Formula  Space group  System  Functional  Remark  Result
EuBi$_{2}$O$_{4}$I  P4/mmm  -  DFT-r2SCAN  -  bulk modulus 70 GPa
NbMo$_{4}$Co  F$\bar{4}$3m  at the lattice parameters of NbFe$_{4}$Co  DFT-r2SCAN  -  Poisson's ratio (Hill average) 0.396; longitudinal speed of sound in a polycrystal 7.608 km/s; transverse speed of sound in a polycrystal 3.156 km/s; elastic Debye temperature 456.9 K
Ce$_{2}$CrIrP$_{2}$O$_{2}$  P$\bar{4}$m2  -  DFT-r2SCAN  -  colour CIELAB (L*) 65; colour CIELAB (a*) -1; colour CIELAB (b*) 4; colour CIELAB (C*) 4
M-YTaO$_{4}$  C2/c  Zr-on-Y substitution ($\mathrm{Zr_{Y}}$)  r2SCAN with HSE06 band edges  -  emission width at 300 K (hole capture at charge 0) 0.60 eV
CoNi$_{8}$  I4/mmm  -  EAM (force field)  -  volume 10.9 Å³ per atom
pseudobrookite Sc$_{2}$TiO$_{5}$  -  -  G0W0 from r2SCAN, with spin-orbit coupling where it matters, averaged at 300 K, over all directions  -  mean electron mass by G0W0 4.67 mₑ
HgCd$_{2}$SeS$_{2}$  Cmc2$_{1}$  300 K  r2SCAN+rVV10  -  frequency below which heat is carried (50%) 36 cm-1; frequency below which heat is carried (90%) 95 cm-1
Al$_{2}$O$_{3}$(100) [C2/m] covered by Pb(100) [Fm$\bar{3}$m]  -  -  r2SCAN+rVV10  -  shortest distance across 3.33 Å; interface dipole 0.0560 eV
alpha-IrSn$_{4}$  -  dilute-limit Pt incorporation  DFT-r2SCAN  it replaces Ir  heat of solution at saturation 0.38 eV; change of volume 2.6 Å³ per solute atom
Y$_{5}$GaTe$_{4}$  I4/m  -  r2SCAN+rVV10  -  interband ε2 (0.5 eV) 12; interband ε2 (0.75 eV) 5.6; interband ε2 (1 eV) 4.4; interband ε2 (1.25 eV) 8.6; interband ε2 (1.5 eV) 11; interband ε2 (2 eV) 8.2
Pb$_{2}$ZrSnO$_{6}$  P4/mmm  -  DFT-PBEsol  -  formation energy -2.00 eV per atom
Pd4NiCuSn2  Pmmm  +4.5% shear strain between [010] and [001]  optB88-vdW  -  density of states within about 0.2 eV of the Fermi level 0.425 states/eV per atom